DFT results

| Compound | Symmetry | Case | Functional | ħω_p (r²SCAN) [eV] |
|---|---|---|---|---|
| TaSiAs | P4/nmm | spin-orbit: if heavy | the bands' velocities (r2SCAN, with PBEsol's spin-orbit correction) | 2.22 |